- BaPtSn [No. 198]: PET-OMat-S (machine-learned potential) lowest Γ-point phonon frequency excluding acoustic modes (imaginary reported as negative) 28.05 cm^-1
- Ba3SrTe4 [No. 65]: r2SCAN+rVV10 shifted to the HSE06 gap refractive index n (λ → ∞) 2.33, ε_inf 5.44, n(589 nm) 2.54, long-wavelength refractive-index anisotropy 0.002, birefringence Δn at 589 nm 0.003, direct absorption onset at α = 1 μm⁻¹ 2.71 eV
- Ag5Al [No. 8]: r²SCAN ε″ (interband, 3 eV) 4.8, ε″ (interband, 5 eV) 3.9
- NiCu3 [No. 12], neutral O interstitial, supercell of 32 atoms: r2SCAN+rVV10 (remark: doubtful: the average over energy may be far from the value at the Fermi level itself, and can even change the other way) N(E) within ~0.4 eV of E_F 0.463 states/eV per atom
- Y2Pd2Pt4B [No. 139]: r²SCAN electric field gradient V_zz at Y -3.83 ×10²¹ V/m², EFG asymmetry (Y) 0.00, electric field gradient V_zz at Pd -7.99 ×10²¹ V/m², EFG asymmetry (Pd) 0.00, magnitude of the Pd quadrupole coupling constant 128 MHz, highest-frequency Pd NQR line 38.3 MHz
- Ti4NbGa3 [I4/mcm]: r²SCAN smallest gallium–gallium separation d_min 2.52 angstrom, smallest niobium–niobium separation d_min 2.52 angstrom, minimum titanium–gallium bond distance d_min 2.68 angstrom
- Y2MgPt3Si4 [No. 115]: r²SCAN average QTAIM atomic volume of Y 15.2 Å³, average QTAIM atomic volume of Mg 5.4 Å³, average QTAIM atomic volume of Pt 26.3 Å³, average QTAIM atomic volume of Si 15.3 Å³
- In2Ga2SSe3 [R3m]: r2SCAN+D3(BJ) unit-cell edge length a 3.836 angstrom, c 49.19 angstrom, mass per unit volume 5.070 g/cm³, ⟨d_NN⟩ 2.525 angstrom